HSE06 + spin-orbit coupling gives CB electrons in HgAg2SiO4 (Fmm2, orthorhombic) a peak relaxation-time-normalized power factor at 300 K of 2.6 ×10¹⁰ W/(m K² s), a peak relaxation-time-normalized power factor at 600 K of 7.2 ×10¹⁰ W/(m K² s) and a peak relaxation-time-normalized power factor at 900 K of 13 ×10¹⁰ W/(m K² s).
DFT-r2SCAN predicts that RhCrAlO6 (P4_2nm, tetragonal) has a mean Bader atomic volume of aluminum of 3.2 Å³, a mean Bader atomic volume of chromium of 6.5 Å³, a mean Bader atomic volume of rhodium of 10.3 Å³ and a mean Bader atomic volume of oxygen of 11.0 Å³.
DFT-PBEsol gives a sheet of Ge3S4Se2 a valence band maximum below the vacuum level of 5.70 eV.
rVV10 gives a sheet of SiSe (Cmc21) (2 layers) a cleavage energy E_cl of 0.37 J/m2.
DFT-r2SCAN gives LiBC (P6_3/mmc, hexagonal) (at 600 K) a lattice heat conductivity of 51 W m-1 K-1, a monoisotopic lattice thermal conductivity of 55 W m-1 K-1, a lattice thermal conductivity of a polycrystal with 100 nm grains of 40 W m-1 K-1, a phononic thermal diffusivity of 12 mm²/s, a volumetric specific heat at constant volume of 4.42 MJ/(m³ K) and a heat-capacity-weighted mean anharmonic linewidth relative to frequency (%) of 2.0.
r2SCAN+rVV10 with HSE06 band edges gives a film of tetragonal tantalum arsenide (101) on hexagonal beryllium oxide (11-20) (remark: this method failed a lab check: a barrier's change between two metals on one substrate) an E_c − E_F at the interface of 4.99 eV and an E_F − E_v at the interface of 4.61 eV.
DFT-r2SCAN predicts that NdB3O6 (C2/c) has a square root of the a-axis mean-square displacement of O at 298 K of 0.089 Å, a root-mean-square displacement of oxygen atoms along b at 298 K of 0.083 Å and a r.m.s. amplitude of thermal vibration of O along the c-axis at T = 298 K of 0.099 Å.
r2SCAN+U gives Rh2NiSr3O9 (P-3m1, trigonal) a mean Bader atomic volume of strontium of 15.7 Å³, a mean Bader atomic volume of nickel of 7.9 Å³, a mean Bader atomic volume of rhodium of 9.7 Å³ and a mean Bader atomic volume of oxygen of 11.9 Å³.
DFT (LDA) gives BiCu2CsCl6 (R-3, rhombohedral) (-1% uniaxial strain along [0001]) a mean atomic volume of 30.5 Å³ per atom.
DFT-r2SCAN predicts that MnCa5S6 (C2/m, monoclinic) has a root-mean-square displacement of Ca along one axis at 0 K of 0.050 Å, a root-mean-square displacement of Mn along one axis at 0 K of 0.057 Å and a root-mean-square displacement of S along one axis at 0 K of 0.052 Å.
PET-OMat-S (machine-learned potential) gives Cd2Pb3O8 (C2/m) a K_0 of 86 GPa.
DFT-r2SCAN gives WAlLaO6 (P312, trigonal) a minimum Al–O interatomic distance of 1.90 Å, a minimum W–O interatomic distance of 1.92 Å and a minimum La–O interatomic distance of 2.45 Å.
HSE06 + spin-orbit coupling predicts that CB electrons in MgS (R3m, rhombohedral) has a thermopower at 300 K for a doping level of 1e+20 cm⁻³ of -41 μV K⁻¹.
r2SCAN+rVV10 with HSE06 band edges predicts that N at the S position in Nb2PS10 (P2_12_12, orthorhombic) (site 4c at 0.06 0.62 0.4, in the growth that favours it most) has a formation energy at the VBM for charge state 0 of 1.93 eV and a formation energy at the VBM for charge state -1 of 2.96 eV.
optB88-vdW predicts that the (001) surface of Hf2VC3 (I4/mmm) (13.3 Å film) has a DOS within ~0.2 eV of E_F of 0.330 states/eV per atom.
DFT-r2SCAN predicts that the neutral S vacancy in ordered Mg0.25Cd0.75S (Pmn2_1, orthorhombic) has a change in net magnetic moment per vacancy of 0.00 μB.